According to r2SCAN+rVV10, rhombohedral CeCsS2 (R-3m) (remark: without LO-TO splitting) has a highest-frequency Γ mode without LO–TO splitting of 250 cm⁻¹.
At the DFT-HSE06 level, C14H16N2O2 (P21) shows a calculated minimum direct band gap of 4.26 eV and a calculated band gap including spin-orbit coupling of 4.22 eV.
At the r2SCAN+rVV10 level, monoclinic InSbSe4 (P2/m) (for T = 600 K) shows a median velocity of phonons carrying heat along the worst-conducting direction of 1.1 km s⁻¹ and a median lifetime of heat-carrying phonons along the direction of lowest thermal conductivity of 21 ps.
According to BEEF-vdW, cubic Pd2HfMg (Fm-3m) has a lowest optical-branch frequency at the BZ center (negative for an imaginary mode) of 101.4 cm⁻¹.
At the r2SCAN+rVV10 with HSE06 band edges level, F_Se in orthorhombic Bi2Se2S (Pnma) (4c position, (x, y, z) = (0.22, 0.25, 0.3)) shows a charge-state transition level (+1/0) referenced to the VBM of 1.53 eV and a charge-state transition level (+1/0) under the CBM of 0.00 eV.
At the DFT-r2SCAN level, tetragonal calcium diazenide(1 1 0) (I4/mmm) (CaN2 termination above CaN2) shows a surface energy γ of 0.5 J/m2.
According to DFT-r2SCAN, orthorhombic NbAlBa4O8 (Cmmm) has an electron effective mass m* of 1.30 m₀.
According to rMS-RPBEl, tetragonal AlRh2Mg2(1 0 0) (P4/mbm) (12.6 Å thick layer) (remark: doubtful: it includes the strain energy of another functional's geometry) has a surface energy γ of 1.9 J/m2.
According to DFT-r2SCAN, InLiSi2O6 clinopyroxene (for T = 600 K) has a κ_L of 4.0 W m-1 K-1, a lattice contribution to thermal conductivity in the isotopically pure limit of 4.0 W m-1 K-1, a phonon thermal conductivity for a grain size of 100 nm of 3.3 W m-1 K-1, a lattice contribution to the thermal diffusivity of 1.2 mm²/s, a constant-volume volumetric heat capacity ρc_v of 3.21 MJ/(m³ K) and a heat-capacity-weighted anharmonic phonon linewidth as a percentage of frequency of 4.3.
According to r2SCAN+rVV10 with HSE06 band edges, a MoS2/PtSe2 heterobilayer has a CBO (MoS2 − PtSe2) of -0.0315 eV.
According to DFT-r2SCAN, trigonal CdPbSeTe (P3m1) has an average volume per atom of 37 Å³/atom.
At the DFT-HSE06 level, NiAs-type titanium monoselenide (under biaxial strain of +2% in the (11-20) plane, other dimensions fixed) shows a lowest optical-branch frequency at the BZ center (negative for an imaginary mode) of 165.2 cm⁻¹.